compound	symmetry	theory	result
CsHg2Cl4	P-1	r2SCAN+rVV10	nearest neighbours (Hg–Cl) 2.35 Å; nearest neighbours (Cs–Cl) 3.44 Å
In6AlAs6P	R3m	DFT-r2SCAN	mean electron mass 0.03 m_e